DFT results

- LaMgAl$_3$ (space group I$\bar{4}$m2): r2SCAN atomic volume 22.4 Å³/atom
- Li2W2O7 (space group P-1), Li vacancy, site 2i at 0.31 0.24 0.4, in the growth that favours it most: r²SCAN with HSE06 band edges formation energy (charge +1, Fermi level at VBM) 1.97 eV, formation energy (charge 0, Fermi level at VBM) 2.21 eV, formation energy (charge -1, Fermi level at VBM) 3.59 eV
- Ag5VS4F2 (space group Amm2): r²SCAN with spin–orbit coupling spin-orbit-induced spin splitting in the valence band 11 meV, SOC-induced conduction-band spin splitting 0.00 meV
- Fm-3m Au(111) on P63/m Si3N4(10-10): r²SCAN+rVV10 (remark: this method failed a lab check: work of separation) ideal work of separation 1.66 J m⁻²
- C$_{20}$H$_{32}$MnN$_6$O$_{12}$ (space group P$\bar{1}$): r²SCAN+rVV10 calculated smallest valence-to-conduction band separation at the same k-point 1.81 eV
- Cs$_2$BaPa$_2$O$_7$ (space group I4/mmm): r2SCAN electron occupation of the 5p subshell per cesium atom 5.9, DOS-weighted average of E − E$_{VBM}$ over occupied Cs 5p states -7.41 eV, electron occupation of the 5p subshell per barium atom 5.9, DOS-weighted average of E − E$_{VBM}$ over occupied Ba 5p states -11.33 eV, electron occupation of the 6d subshell per protactinium atom 1.7, DOS-weighted average of E − E$_{VBM}$ over occupied Pa 6d states -2.93 eV
- wurtzite MgTe (space group P6$_3$mc): r2SCAN temperature derivative of the conduction band minimum energy at room temperature without thermal expansion -0.43 meV/K, zero-point shift ΔE$_{CBM}$ excluding lattice expansion -44 meV, fixed-lattice ΔE$_{CBM}$(300 K) -147 meV
- TiMo$_5$Ir$_2$ (space group P$\bar{4}$m2), uniaxial strain ε = +3% along [100]: r2SCAN density of states within about 0.2 eV of the Fermi energy 0.959 states/eV per atom, strain-induced change in total energy 17.41 meV per atom, uniaxial stress (+ tensile, − compressive) 12.03 GPa
- Cs2LiAuCl6 (space group I4/mmm): r²SCAN+rVV10 effective mass of holes in the a–b plane 4.4 m₀, hole effective mass along [001] 1.7 m₀
- CuPtSnS$_4$ (space group Imma): HSE06 calculated E$_{gap}$ with SO coupling 0.00 eV
- K$_2$CuUCl$_8$ (space group P2/m): r²SCAN+U hole effective mass along b 2.0 m₀, effective hole mass along a direction tilted 17° from the normal to the b–c plane 30 m₀
- sodium thallium niobium chloride NaTlNbCl₆ (space group P3̄1c): r²SCAN+rVV10 magnetization 0.045 T
- Sr$_2$LaAgTe$_4$ (space group P2/m): r²SCAN+rVV10 energy spacing of the two uppermost valence bands 0.36 eV
- CaPbMo$_2$O$_8$ (space group P$\bar{3}$m1): r2SCAN electron DOS mass m$_{de}$ 3.5 m₀, effective density of states at the conduction band edge at room temperature 1.7e+20 cm^-3, spacing of the two lowest CBs 0.00 eV, hole mass 2.0 m₀, density-of-states mass m$_d$* for holes 2.1 m₀, hole effective density of states (Nv) at room temperature 7.4e+19 cm^-3
- LaTa$_2$NbN$_6$ (space group Cm): r2SCAN theoretical density 8.47 g/cm^3, energy above the convex hull of competing phases 1 meV per atom, energy of cohesion 6.85 eV per atom
- CrVF$_5$ (space group C2/c): r²SCAN+U E_above_hull 68 meV per atom, theoretical density 3.60 g/cm^3
- HgMoCl$_6$ (space group P$\bar{1}$): r²SCAN+U+rVV10 CB effective mass m$_e$* at 19° from the a* direction 16 m₀
- cubic BeTe (111)B on top of tetragonal CaGeN$_2$ (110), lattice match 2: r²SCAN+rVV10 with HSE06 band edges valence band lineup (BeTe measured from CaGeN$_2$) 1.37 eV, conduction band lineup (BeTe measured from CaGeN$_2$) -0.254 eV
- Cs2K4Zn2O5 (space group C2/m): r2SCAN enthalpy of formation -1.42 eV per atom
- K$_5$La$_4$Si$_4$O$_{16}$F (space group I$\bar{4}$), at a temperature of 600 K: r2SCAN wavenumber below which modes carry 50% of the heat in a polycrystal with 100 nm grains 53 1/cm, wavenumber below which modes carry 90% of the heat in a polycrystal with 100 nm grains 221 1/cm
- Ti$_6$ON$_2$ (space group P$\bar{3}$1m): r2SCAN absolute value of eQV_zz/h at the oxygen nucleus 0.336 MHz, highest O NQR frequency 0.101 MHz, V$_{zz}$(N) -0.16 ×10²¹ V/m², EFG asymmetry parameter η at the N site 0.00, absolute value of eQV_zz/h at the nitrogen nucleus 0.081 MHz, highest N NQR frequency 0.061 MHz
- CrV$_2$MoO$_6$ (space group R3): r²SCAN+U first moment of the normalized chromium partial phonon density of states 308 1/cm, first moment of the normalized vanadium partial phonon density of states 283 1/cm, first moment of the normalized molybdenum partial phonon density of states 224 1/cm, first moment of the normalized oxygen partial phonon density of states 459 1/cm
- BaOs$_2$Si$_2$(111) (space group Fddd): r2SCAN vacuum work function 2.91 eV
- InAs/In$_{0.1875}$Al$_{0.5}$Ga$_{0.3125}$As$_{0.25}$Sb$_{0.75}$ heterojunction (substrate: InP(001)): HSE06 with spin–orbit coupling conduction band lineup (In$_{0.1875}$Al$_{0.5}$Ga$_{0.3125}$As$_{0.25}$Sb$_{0.75}$ measured from InAs) 1.16 eV, valence band lineup (InAs measured from In$_{0.1875}$Al$_{0.5}$Ga$_{0.3125}$As$_{0.25}$Sb$_{0.75}$) -0.376 eV, calculated band gap of InAs 0.319 eV, calculated band gap of In$_{0.1875}$Al$_{0.5}$Ga$_{0.3125}$As$_{0.25}$Sb$_{0.75}$ 1.10 eV
- hexagonal Na$_3$Bi (space group P6$_3$/mmc), p-type carriers: HSE06 with spin–orbit coupling thermopower S with 1e+18 carriers/cm³ at 600 K -37 μV K⁻¹, thermopower S with 1e+19 carriers/cm³ at 600 K 45 μV K⁻¹, thermopower S with 1e+20 carriers/cm³ at 600 K 153 μV K⁻¹, thermopower S with 1e+21 carriers/cm³ at 600 K 72 μV K⁻¹
- SrLu$_2$S$_4$ (space group Pnma): r²SCAN shifted to the HSE06 gap index of refraction along a at a wavelength of 589 nm 2.42, refractive index for 589 nm light polarised parallel to the b-axis 2.49, refractive index at 589 nm for light polarized along c 2.47
- ordered Mg$_{0.5}$Hg$_{0.5}$I (space group R$\bar{3}$m): r²SCAN+rVV10 calculated smallest valence-to-conduction band separation at the same k-point 3.17 eV, calculated E$_{gap}$ with SO coupling 2.79 eV
- TaV(PO$_4$)$_3$ (space group R3c): r²SCAN+U pressure derivative of the band gap 19.3 meV/GPa, calculated change in band gap per unit volumetric strain -1.29 eV, calculated hydrostatic deformation potential of the lowest direct gap (dE/d ln V) -1.29 eV, d ln M/d ln V 0.18, bulk modulus under hydrostatic loading 67.0 GPa
- sigma-Ta$_2$Al, at a temperature of 300 K: r2SCAN cubic force at classical thermal amplitudes (% of harmonic) 11, percentage contribution of four-phonon processes to the scattering of heat-carrying phonons 9, percentage of lattice thermal conductivity from wave-like tunnelling 1
- BiScO$_4$ (space group Cmmm), at a temperature of 600 K: r2SCAN median group velocity of heat-carrying phonons along the direction of lowest thermal conductivity 2.3 km/s, median lifetime of phonons carrying heat along the worst-conducting direction 7.2 ps
- CdSb-type ZnAs: r²SCAN with HSE06 band edges p-type doping limit above the VBM -0.78 eV, n-type pinning energy below the conduction band minimum 0.21 eV
- Ni0.5Pd0.5Ge (space group Pnma), random alloy: r2SCAN energy of mixing 27.8 meV per atom, alloy interaction parameter 0.222 eV per shared site, theoretical density 8.72 g/cm^3, relative volume of mixing ΔV$_{mix}$/V$_{Vegard}$ 0.7 %